Computed values

compound; symmetry; case; functional; remark; E_f [eV atom⁻¹]; observed
TlUF6; R-3; -; PBEsol; -; -3.10; -
Ag6ThF12; R-3; -; r2SCAN; -; -2.01; -
CrMoF7; C222_1; -; r2SCAN+U+rVV10; -; -2.82; -
Pb4Ga4GeS12; P-421c; -; HSEsol; -; -0.68; -
Chinese purple (BaCuSi2O6); I4_1/acd; -; r2SCAN; -; -2.69; -
HgCd6S7; R3m; -; r2SCAN; -; -0.71; -
La2Ni3Al5; Ibam; -; r2SCAN; -; -0.54; -
ordered GeAs0.5P0.5; Aem2; SL with (m, n) = (4, 4); HSE06; doubtful: it includes the strain energy of another functional's geometry; 0.10; -
RhPtCu2Te8; C2/m; -; PET-OMat-S (machine-learned potential); -; -0.23; -
K3CeNp2Te6; C2/m; -; r2SCAN+rVV10; -; -1.51; -
Pt6InGe; P4/mmm; -; r2SCAN; -; -0.35; -
Na2Cd3Br8; C2/m; -; r2SCAN+rVV10; -; -1.25; -
ordered W0.5Mo0.5Si2C3; P3m1; -; r2SCAN; -; 0.05; -
CsVCl6; R-3m; -; PBEsol; -; -1.31; -
mercury selenide; Pm-3n; -; r2SCAN+rVV10; -; -0.10; HgSe (cubic, F-43m): formation enthalpy = -59 kJ/mol, or -0.306 eV/atom
CrWP8; C2; -; vdW-DF2; doubtful: it includes the strain energy of another functional's geometry; -0.06; -
Cu5Au2Al; I4/mmm; -; vdW-DF3-opt2; -; -0.10; -
Zr3Te2; I4/mmm; -; r2SCAN+rVV10; -; -0.85; -
NiRuAs; F-43m; -; r2SCAN; -; -0.18; -
Fe8Co; I4/mmm; -; r2SCAN; -; -0.06; -
Rb4PtSi2O7; P-1; -; r2SCAN; -; -2.22; -
CaC2-type barium peroxide; -; -; r2SCANh; -; -2.08; formation enthalpy = -2.18 eV/atom (tetragonal, 298 K)
C5H9N9O2S; P-1; -; r2SCAN+rVV10; -; -0.03; -
Pt4Ag7; Cm; -; r2SCAN; -; -0.03; -